chromium diboride (R-3m) by OFR2 -> volume of the conventional unit cell (hexagonal axes) 139.8 Å³, number of formula units Z 6, volume per atom 7.769 Å³
chalcopyrite silver indium diselenide by r2SCAN+rVV10 -> volume of the conventional unit cell 441.6 Å³, number of atoms in the cell 16, volume per atom 27.60 Å³